Simulation summary

ordered ZrMoAl0.75Ga0.25 (Amm2), under biaxial strain of -1.2% in the (001) plane by PBEsol (remark: doubtful) => energy difference ΔE with respect to the unstrained lattice 4.897 meV atom⁻¹
Na3TcCl7 (Cm) by r²SCAN+rVV10 => avg. spin mag. moment per Tc (own + induced) 3 Bohr magnetons